Calculated properties

- Mg2TeBr2 in R-3m: HSE06+D3 volume of the unit cell (hexagonal axes, Z = 3) 381.6 Å³, volume per atom 25.44 Å³
- Cu3AuAg in C2/c: PET-OMat-S (machine-learned potential) unit cell volume 286.6 Å³, number of atoms in the cell 20
- K3LiMgMn2Zn7InP9 in Cm: r²SCAN unit-cell volume 996.0 Å³, number of formula units Z 2
- HgCN2 in P21/c: r²SCAN+rVV10 unit-cell volume 240.3 Å³, number of formula units Z 4, volume per atom 15.02 Å³